Simulation summary

We ran PBEsol on rhombohedral CsSbF6 (cesium hexafluoroantimonate) [R-3, No. 148] (in the CsBrF6 lattice) and found that its mean distance to the nearest neighbour is 2.059 Å and its mean distance from the Sb site to its 6 nearest neighbours is 1.910 Å.
When the (010) surface of TiPdSi2 [P21/m] (7.0 Å film) is calculated with PBEsol, the mean distance to the nearest neighbour is 2.414 Å, the distance between the film's outermost nuclei is 5.659 Å and the shortest distance between two atoms is 2.315 Å.
When the (100) surface of TaRuN [P4/nmm] (4.5 Å film) is calculated with PBE, the mean distance to the nearest neighbour is 2.055 Å, the distance between the film's outermost nuclei is 3.130 Å and the shortest distance between two atoms is 1.962 Å.
When a two-dimensional crystal of HfSn2TeS4Se is calculated with PBEsol, the mean distance to the nearest neighbour is 2.589 Å, the height between the outermost atoms is 3.383 Å, the lattice constant a is 3.661 Å, the lattice constant b is 19.73 Å, the mean distance from S to its 3 nearest neighbours is 2.571 Å and the mean distance from Te to its 3 nearest neighbours is 2.923 Å.
We ran PBEsol on the (010) surface of IrWO5 [Amm2] (9.8 Å film) and found that its mean distance to the nearest neighbour is 1.880 Å, its distance between the film's outermost nuclei is 8.444 Å and its shortest distance between two atoms is 1.788 Å.
When the (100) surface plane of D023 zirconium trialuminide [I4/mmm, No. 139] (film thickness 4.0 Å) is calculated with PBEsol, the mean distance to the nearest neighbour is 2.723 Å, the distance between the film's outermost nuclei is 2.954 Å and the shortest distance between two atoms is 2.600 Å.
When rhombohedral PtNiTe2 [R3m, No. 160] (+1.6% (0001) biaxial strain, out-of-plane dimension fixed) is calculated with PBEsol, the mean distance to the nearest neighbour is 2.549 Å, the shortest distance from Pt to its first shell of neighbours is 2.597 Å and the longest distance from Pt to its first shell of neighbours is 2.617 Å.
When the (001) surface plane of orthorhombic KFeCl3 [Pnma, No. 62] (film thickness 7.1 Å) is calculated with PBEsol, the mean distance to the nearest neighbour is 2.514 Å, the distance between the film's outermost nuclei is 5.713 Å and the shortest distance between two atoms is 2.319 Å.